First-principles data

Formula  Space group  Functional  Result
Sc4Pd3PtSb4  P-43m  DFT (PBEsol)  cell volume V (Z = 1) 249.7 Å³
PrFe2Si2  I4/mmm, no. 139  PET-OMat-S (machine-learned potential)  cell volume V (Z = 2) 159.4 Å³